According to PET-OMAD-S+D3(BJ) (machine-learned potential), monoclinic Mg6 S5 Se1 (Pm, no. 6) has a unit-cell volume of 268.9 Å³, a number of formula units Z of 1 and a volume per atom of 22.41 Å³.

At the r²SCAN+U level, beta-PbO2 (P4_2/mnm, no. 136) shows a cell volume of 84.60 Å³ and a number of atoms in the cell of 6.